DFT results

Sr3Au2Sn3Pb (Cm, No. 8) | MACE-MPA-0 (machine-learned potential) (remark: doubtful: this method may have relaxed the cell to another structure than the given one) | unit cell volume 546.7 Å³ | number of formula units Z 2 | volume per atom 30.37 Å³
Cu12AlZnBi2 (P-6m2, No. 187) | r²SCAN | volume of the unit cell (Z = 1) 222.6 Å³